First-principles data

r2SCAN+rVV10 run on BaPdAs (I4_1md) finished: reflectance (λ = 450 nm) = 31 %, reflectance (λ = 550 nm) = 40 %, reflectance (λ = 633 nm) = 40 %, reflectance (λ = 650 nm) = 39 %